When Hg$_2$Sn (11$\bar{2}$1) [P$\bar{3}$m1, #164] is calculated with r²SCAN+rVV10, the WF is 4.27 eV.
When Au$_2$CdSiTe$_4$ [I$\bar{4}$2m, #121] is calculated with PET-OMAD-S (machine-learned potential), the C$_{44}$ is 22.00 GPa, the maximum zone-centre phonon frequency ω$_{max}$ of the modelled cell is 326.8 cm^-1, the Poisson's ratio (Voigt–Reuss–Hill average) is 0.367, the v$_L$ (polycrystal) is 3.260 km s⁻¹, the S-wave velocity of the polycrystalline material is 1.494 km s⁻¹ and the θ$_D$ from elastic constants is 160.7 K.